Simulation summary

Within DFT-PBEsol, B1 RbI (external pressure of 2 GPa) is found to have a Cp (300 K) of 50.54 J/(mol K) and an absolute entropy at 298.15 K of 108.76 J/(mol K). In experiments on RbI (Fm-3m) at ambient pressure, the heat capacity is 53.2 J/(mol K) (298 K). In experiments on RbI (cubic, Fm-3m) at ambient pressure, the standard entropy is 118 J/(mol K) (298 K).